DFT results

orthorhombic Ba-Cu-Sn compound Ba₃Cu₂Sn₇ [Cmmm, No. 65]
functional: DFT-r2SCAN
maximum ρλ over the transport axes: 46.2 ×10⁻¹⁶ Ω m²

tetragonal Mn-Pd-Au compound MnPd₄Au₄ [I4/mmm, No. 139]
functional: DFT-r2SCAN
maximum ρλ over the transport axes: 12.9 ×10⁻¹⁶ Ω m²
spin polarization P of the electric current: 17 %

rhombohedral Y-Pd-Pt compound YPd₃Pt₂ [R-3m, No. 166]
functional: DFT-r2SCAN
maximum ρλ over the transport axes: 25.9 ×10⁻¹⁶ Ω m²

TaSnSb [Fddd]
functional: DFT-r2SCAN
maximum ρλ over the transport axes: 37.3 ×10⁻¹⁶ Ω m²

tetragonal Sc-Ni-Al compound ScNi₅Al₄ [P4/mmm, No. 123]
functional: DFT-r2SCAN
maximum ρλ over the transport axes: 12.4 ×10⁻¹⁶ Ω m²

monoclinic Ba-Rh-In compound Ba₈RhIn₂ [C2/m, No. 12]
functional: DFT-r2SCAN
maximum ρλ over the transport axes: 104 ×10⁻¹⁶ Ω m²
spin polarization P of the electric current: 32 %

hexagonal Ba-Au compound BaAu₅ [P6/mmm, No. 191]
functional: DFT-r2SCAN
maximum ρλ over the transport axes: 17.6 ×10⁻¹⁶ Ω m²

orthorhombic Zr₃NiPt₂ZnGa₂ [Amm2, No. 38]
functional: DFT-r2SCAN
maximum ρλ over the transport axes: 85.5 ×10⁻¹⁶ Ω m²